compound & space group & case & functional & remark & result \\
\hline
F$_{10}$NbSb & #2 & - & r2SCAN+rVV10 & - & electron density of states mass 15 m_e; effective density of conduction states at 300 K 1.5e+21 per cm³; distance to the next conduction band 0.01 eV; hole mass 32 m_e; hole density of states mass 18 m_e; effective density of valence states at 300 K 1.9e+21 per cm³ \\
AlGaInSb$_{3}$ & #44 & - & r2SCAN+rVV10 and r2SCAN & - & largest shear thickness coupling k2 0.4 %; largest clamped film e31f 0.14 C/m²; largest harvesting figure 0.1 GPa \\
C$_{19}$H$_{20}$O$_{4}$ & #1 & - & r2SCAN+rVV10 & - & bulk modulus 14 GPa \\
Be$_{3}$Si$_{3}$Th$_{5}$ & #38 & - & r2SCAN & - & volume 21.9 Å³/atom \\
Cs$_3$Ce$_2$BiSe$_6$ & C2/m, No. 12 & - & r2SCAN+rVV10 & - & site moments (Ce) 1.02 μB \\
C$_{6}$Si$_{5}$Ta & #156 & - & GFN1-xTB (tight binding) & - & lowest optical phonon at the zone centre (negative if imaginary) 63.50 cm⁻¹ \\
Ti5Pd & Cmmm & - & PBEsol & - & formation energy -0.20 eV/atom \\
F$_{2}$LiO$_{2}$V & #14 & - & r2SCAN & - & field gradient Vzz (Li) 0.034 ×10²¹ V/m²; field gradient's asymmetry (Li) 0.92; quadrupole coupling size (Li) 0.033 MHz; highest NQR line (Li) 0.018 MHz; field gradient Vzz (V) -4.13 ×10²¹ V/m²; field gradient's asymmetry (V) 0.45 \\
HfSnCl6 & P-31c & - & r2SCAN+rVV10 & - & mean Bader charge (Hf) 2.48 e; mean Bader charge (Sn) 1.38 e; mean Bader charge (Cl) -0.64 e \\
CaSeO$_{4}$·2H$_{2}$O & #15 & - & r2SCAN and r2SCAN+rVV10 & - & electronic permittivity 2.56; ionic permittivity 3.65; refractive index 1.60; birefringence 0.029; reflectance below the gap 0.053; electronic polarisability 10.5 Å³ per formula unit \\
AgCl$_{4}$Re & #2 & - & r2SCAN+rVV10 & - & nearest neighbours (Re–Re) 2.23 Å; nearest neighbours (Re–Cl) 2.32 Å; nearest neighbours (Ag–Cl) 2.67 Å \\
amorphous HfSiO4 & - & Co on Si's site & HSE06 & this method failed its lab check; a learned potential made the glass & standard deviation over sites of the transition level above valence band (+1/0) 0.43 eV; standard deviation over sites of the transition level above valence band (0/-1) 0.43 eV; standard deviation over sites of the transition level above valence band (-1/-2) 0.43 eV; standard deviation over sites of the transition level above valence band (-2/-3) 0.34 eV; standard deviation over sites of the transition level above valence band (+1/-1) 0.16 eV \\